derived from G0W0 from HSE06 run on K₃S₂Se [P31m, #157], start: HSE06 finished: G₀W₀ quasiparticle gap opening relative to HSE06 = 1.64 eV
derived from G0W0 from HSE06 run on Al₃CO₄Sc [R3m, #160], start: HSE06 finished: G₀W₀ quasiparticle gap opening relative to HSE06 = 1.05 eV
derived from G0W0 from HSE06 run on InCl (indium monochloride) [Fm3̄m, #225], start: HSE06 finished: G₀W₀ quasiparticle gap opening relative to HSE06 = 0.99 eV